Simulation summary

* cubic TaMnRuIr (space group No. 216): r²SCAN DOS(E<sub>F</sub>) 0.12 per eV per atom
* monoclinic La<sub>3</sub>Pt<sub>2</sub>Al<sub>4</sub> (space group No. 12): r²SCAN DOS(E<sub>F</sub>) 0.75 per eV per atom